Calculated properties

Formula  Space group  Case  Method  Remark  Result
SnGaPd<sub>2</sub>Ba  P4/nmm, No. 129  -  r²SCAN  -  plasma frequency 4.52 eV; rms Fermi velocity 6.65 ×10⁵ m/s; resistivity times mean free path 16.5 ×10⁻¹⁶ Ω m²; lowest plasma frequency 2.67 eV; highest plasma frequency 5.20 eV; resistivity times mean free path along best axis 12.5 ×10⁻¹⁶ Ω m²
hollandite-type manganese dioxide  -  -  r2SCAN+U  -  vibrational free energy (50 K) 83 meV/atom; vibrational free energy (100 K) 83 meV/atom; vibrational free energy (200 K) 78 meV/atom; vibrational free energy (298 K) 68 meV/atom; vibrational free energy (600 K) 4 meV/atom; vibrational free energy (1000 K) -134 meV/atom
Ir6ZnAl5  Cmmm  -  PBEsol  -  formation energy -0.86 eV per atom
AgTh<sub>2</sub>  I4/mcm, No. 140  -  r²SCAN  -  electrons per atom (filled shells, Th 6d) 3.0; band centre from the Fermi level (filled shells, Th 6d) -1.41 eV; electrons per atom (filled shells, Th 5f) 0.4; band centre from the Fermi level (filled shells, Th 5f) -0.93 eV; electrons per atom (filled shells, Ag 4d) 9.6; band centre from the Fermi level (filled shells, Ag 4d) -5.51 eV
Al<sub>12</sub>Si (001) surface  Im-3, No. 204  film thickness 3.8 Å  HISS  doubtful  density of states within about 0.2 eV of the Fermi level 0.466 states/eV per atom
Sn<sub>3</sub>Pt<sub>2</sub>PdYLa<sub>2</sub>  Amm2, No. 38  -  r²SCAN  -  formation energy -1.10 eV per atom
Sc3Co2Ni  P4/mmm  -  r²SCAN  -  mean Bader charge (Sc) 1.44 e; mean Bader charge (Co) -1.45 e; mean Bader charge (Ni) -1.43 e
Mn<sub>2</sub>CoBa<sub>3</sub>O<sub>9</sub>  C2/m, No. 12  -  r2SCAN+U  -  quadrupole coupling size (Mn) 4.19 MHz; highest NQR line (Mn) 1.21 MHz
Ni<sub>9</sub>Mn<sub>2</sub>W  P4/mmm, No. 123  -  r²SCAN  metallic, and in good metals electrons carry most of the heat  bulk over shear modulus 1.96; longitudinal sound speed 5.91 km/s; transverse sound speed 3.25 km/s; mean sound speed 3.63 km/s; Debye temperature 480 K; minimum lattice thermal conductivity 1.4 W/(m K)
YCeNa<sub>2</sub>O<sub>4</sub>  P2/m, No. 10  -  r2SCAN+U  -  electron effective mass 0.96 electron masses
Mg<sub>3</sub>Ba<sub>2</sub>Si  R-3m, No. 166  -  PBEsol  -  formation energy -0.16 eV per atom
Cs<sub>2</sub>TeS<sub>4</sub>  C2/m, No. 12  -  r2SCAN+rVV10  -  energy above hull 3 meV/atom; cohesive energy 3.13 eV/atom; density 3.86 g/cm³; formation energy with spin-orbit coupling -0.787 eV/atom